Calculated properties

crystal & space group & system & functional & result \\
\hline
tetragonal ordered Mg$_{0.4}$Zn$_{0.6}$Se$_{0.2}$S$_{0.8}$(100) & I-4m2 & outermost layer Mg$_{2}$Zn$_{3}$SeS$_{4}$, subsurface Mg$_{2}$Zn$_{3}$SeS$_{4}$, from the bulk band edges & HSE06 & surface electron affinity 3.34 eV \\
tetragonal cadmium diphosphide(001) & - & outermost layer Cd, subsurface P, from the bulk band edges & r2SCAN & surface electron affinity 3.14 eV \\
orthorhombic barium trisulfide (BaS$_{3}$) & P2$_{1}$2$_{1}$2 & (111) slab, outermost layer S, subsurface BaS, from the bulk band edges & r²SCAN+rVV10 & surface electron affinity 3.40 eV \\
trigonal CsHgBiF$_{6}$(11-20) & P312 & 12.5 Å film & LDA & surface electron affinity 2.82 eV \\
orthorhombic MgBeO$_{2}$(110) & Pna2$_{1}$ & outermost layer O, subsurface Be, O and Mg, from the bulk band edges & r2SCAN & surface electron affinity 1.09 eV \\
double perovskite NaLa$_{2}$IrO$_{6}$(001) & - & outermost layer 0.5 O (out of 2 O), subsurface LaO, LaO, 2 O, NaIr, 2 O, LaO, LaO, 2 O and NaIr, from the bulk band edges & HSE06 & surface electron affinity 3.61 eV \\
CsAlCl4 & Pnma & (001) surface, ending in Cl over Cl and CsCl2, from the bulk band edges & HSE06 & surface electron affinity 1.72 eV \\
BaSn(AsO4)2 & C2/m & (11-2) surface, ending in O over O and O, from the bulk band edges & HSE06 & surface electron affinity 4.12 eV \\
tetragonal cesium hydrosulfide (CsSH) & I4/m & (110) slab, outermost layer a half layer of Cs$_{2}$S$_{2}$, subsurface H, from the bulk band edges & r²SCAN+rVV10 & surface electron affinity 0.91 eV \\
triclinic ZnInGaTeSe$_{3}$(001) & P1 & outermost layer a half layer of Ga, subsurface Te, from the bulk band edges & r²SCAN+rVV10 & surface electron affinity 4.04 eV \\
triclinic LiMo$_{3}$O$_{4}$(PO$_{4}$)$_{3}$(001) & P-1 & outermost layer O, subsurface O, from the bulk band edges & r²SCAN+U & surface electron affinity 6.76 eV \\
tetragonal LiSi$_{2}$B(001) & P4$_{2}$/nmc & outermost layer Li, subsurface Si, from the bulk band edges & HSE06 & surface electron affinity 2.80 eV \\
rhombohedral ordered Sn$_{0.125}$Ge$_{0.875}$Te(01-15) & R3m & outermost layer 4 Te, subsurface 4 Ge, from the bulk band edges & r²SCAN+rVV10 & surface electron affinity 4.09 eV \\
wittichenite BiCu$_{3}$S$_{3}$(001) & - & outermost layer Cu, subsurface S, from the bulk band edges & HSE06 & surface electron affinity 4.09 eV \\
Sr4CaO5 & I4/m & (110) surface, 5.6 Å film & r2SCAN & surface electron affinity 1.04 eV \\
tetragonal BaPt$_{2}$S$_{3}$(101) & P4$_{1}$2$_{1}$2 & outermost layer a half layer of Pt, subsurface Ba, from the bulk band edges & r2SCAN & surface electron affinity 2.71 eV \\
clinopyroxene ZnSiO3 & C2/c & (010) surface, ending in Zn (out of ZnO2) over 2 O (out of ZnO2) and Zn, from the bulk band edges & r2SCAN & surface electron affinity 3.28 eV \\
rhombohedral TiP$_{2}$S$_{6}$ & R3 & nanosheet, 2 layers & LDA & surface electron affinity 5.25 eV \\
ZrS2 & - & sheet, on the lattice of SnS2 & LDA & electron affinity 5.53 eV \\
trigonal MgPb$_{2}$Se$_{3}$(10-10) & P-3m1 & 3.6 Å film & HSE12 & surface electron affinity 3.44 eV \\
monoclinic Ba$_{8}$Ni$_{6}$N$_{7}$(010) & C2/c & outermost layer 2 Ba, subsurface 2 N, from the bulk band edges & r2SCAN & surface electron affinity 2.38 eV \\
rhombohedral ordered Hg$_{0.5}$Cd$_{0.5}$Te(10-14) & R3m & outermost layer a half layer of HgCd, subsurface 2 Te, from the bulk band edges & HSE06 & surface electron affinity 4.69 eV \\
AgInTeSe & Cc & (010) surface, ending in Ag over InTeSe, from the bulk band edges & HSE06 & surface electron affinity 4.73 eV \\
orthorhombic Ag$_{2}$SnSe$_{3}$(010) & Imm2 & 6.3 Å film & PBEsol & surface electron affinity 5.04 eV \\